Calculations on a substitutional tantalum impurity at the magnesium site (Ta_Mg) in NiAs-type MgTe (P63/mmc) (1 in 36) with N12 (remark: doubtful: it includes the strain energy of another functional's geometry) yield a substitution energy of 3.1 eV.

Calculations on tetragonal Ag1 Al3 Bi2 Se2 (P-4m2) (at 1 GPa) with sX-LDA (remark: doubtful: the gap is so narrow that the bands may be crossed or inverted) yield a theoretical band gap of 0.1 eV.

Calculations on Lu2ZnS4 (P63mc) (gap: HSE06, wavelength: 400, thickness: 500) with r²SCAN with independent particles and HSE06's gap, where absorption reaches 1 per μm (remark: 1.20 eV above the gap) yield a photon energy at which absorption reaches 1 per μm of 3.32 eV.

Calculations on Fm-3m LaS(100) on I-42d CdSnP2(100) with r²SCAN+rVV10 (remark: this method failed a lab check: work of separation) yield a work of separation of 1.24 J/m².

With DFT-PBEsol, we obtain for tetragonal Br5 Cs1 Sn2 (I4/mcm) (+3% uniaxial strain along [110]) an energy relative to the unstrained cell of 2.702 meV/atom and a uniaxial stress, positive in tension of 0.873 GPa.

Calculations on rhombohedral As1 Ga1 S1 Zn1 (R3m) with optB86b-vdW yield a magnetic moment of 0.0 μB per atom.

With DFT (r2SCAN), we obtain for cubic Gd2 Ir2 O7 (Fd-3m) a unscreened plasma energy of free electrons of 1.56 eV, a lowest plasmon of 1.27 eV, a width of clear window above plasmon of 0.00 eV, a sunlight absorbed by an opaque piece of 77 %, a daylight through a 10 nm film of 93 % and a mean interband ε2 from 800 to 2500 nm of 6.5.

With r²SCAN+rVV10, we obtain for Gd2AgSi3 (Fddd) a density of 7.00 g/cm³, an energy above competing phases of -27 meV/atom, a cohesive energy of 5.04 eV/atom and a states at Fermi level of 0.31 per eV per atom.